r2SCAN run on LuTaO₄ (lutetium tantalate) (space group I4₁/amd) finished: unit cell volume (Z = 4) = 340.1 Å³, volume per atom = 14.17 Å³
LDA run on W₂MoO₉ (space group P4/mmm) finished: unit cell volume = 161.5 Å³, number of atoms in the cell = 12, volume per atom = 13.46 Å³
GFN1-xTB (tight binding) run on TaPt₈ (space group I4/mmm) finished: unit cell volume (18 atoms) = 298.9 Å³
rev-vdW-DF2 run on Cr₂Ga₂Se₃S₃ (space group Cm) finished: unit cell volume = 414.4 Å³, number of atoms in the cell = 20
r²SCAN+rVV10 run on GeSb₄Se₇ (space group P3̄m1) finished: unit cell volume = 315.5 Å³, number of formula units Z = 1
LDA+U run on CSiO₄ (space group P2₁) finished: unit cell volume = 109.1 Å³, number of atoms in the cell = 12
r2SCAN run on TiAuZnGa (space group P1̄) finished: unit cell volume = 62.52 Å³, number of formula units Z = 1
r2SCAN run on TiSn₆O₈ (space group F4̄3m) finished: unit cell volume (Z = 4) = 1211 Å³
HSE06 run on LaLuAu₂O₄ (space group C2/m) finished: unit cell volume (16 atoms) = 280.6 Å³
r2SCAN run on MgHgBe₂Te₄ (space group P3m1) finished: unit cell volume = 226.6 Å³, number of atoms in the cell = 8
PET-OMAD-S (machine-learned potential) run on rock-salt CaO (space group Fm-3m) finished: unit cell volume (8 atoms) = 108.3 Å³
LAK run on GeScInSe₄ (space group I4̄m2) finished: unit cell volume (Z = 2) = 355.5 Å³, volume per atom = 25.40 Å³